Calculated properties

RPBE run on Sc4Sb3Te(010) slab (Cmmm, No. 65) (remark: on the Sc2SbTe side of (010), nearest to Sc, at a higher saddle than the lowest, with the bond at 1.29 Å) finished: N2 dissociation TS energy (RPBE) = 2.19 eV